With BEEF-vdW, we obtain for In2Hf3N4 (P-3m1) (remark: doubtful: it includes the strain energy of another functional's geometry) a formation energy per atom of -0.45 eV atom⁻¹.
Calculations on HfGeSe3 (R3m) with r2SCAN+rVV10 yield a formation energy per atom of -0.99 eV atom⁻¹.
Calculations on the lanthanum rhodium gold germanide La2RhAu3Ge4 (P-4m2, tetragonal) with DFT-r2SCAN yield a formation energy per atom of -0.68 eV atom⁻¹.
With rev-vdW-DF2, we obtain for the indium sulfide InS (P6_3/mmc, hexagonal) a formation energy per atom of -0.55 eV atom⁻¹. In the lab, InS (Pnnm) shows a formation enthalpy of -133.9 kJ/mol (298 K).
Calculations on EuBaI2Br2 (P2/c, monoclinic) with r2SCAN+rVV10 yield a formation energy per atom of -2.15 eV atom⁻¹.
With DFT-r2SCAN, we obtain for Li4BH10N3 (I2_13, cubic) a formation energy per atom of -0.51 eV atom⁻¹.
With vdW-DF-C09, we obtain for TaPCl (Cm) a formation energy per atom of -0.77 eV atom⁻¹.
With DFT-r2SCAN, we obtain for Ga4PAsSb2 (Amm2, orthorhombic) a formation energy per atom of -0.30 eV atom⁻¹.
With r2SCANh, we obtain for the sodium lithium magnesium phosphide NaLiMg2P2 (F-43m, cubic) a formation energy per atom of -0.79 eV atom⁻¹.
With r2SCAN+rVV10, we obtain for the vanadium sulfide VS2 (C2/m, monoclinic) a formation energy per atom of -1.03 eV atom⁻¹.
Calculations on GaTeCl (Pnnm, orthorhombic) with r2SCAN+rVV10 yield a formation energy per atom of -0.88 eV atom⁻¹.
With r2SCAN+rVV10, we obtain for RbAcSnS4 (P21/m) a formation energy per atom of -1.51 eV atom⁻¹.
With DFT-HSE06, we obtain for the Nb-Al compound NbAl2 (P6_422, hexagonal) a formation energy per atom of -0.16 eV atom⁻¹.
With PBEsol+D3(BJ), we obtain for GeBiTe3 (R-3, rhombohedral) a formation energy per atom of -0.11 eV atom⁻¹.
Calculations on InBr2Cl (C2, monoclinic) with r2SCAN+rVV10 yield a formation energy per atom of -1.16 eV atom⁻¹.
Calculations on the hafnium titanium sulfide HfTi2S3 (P-62c, hexagonal) with SCAN (remark: doubtful: it includes the strain energy of another functional's geometry) yield a formation energy per atom of -1.66 eV atom⁻¹.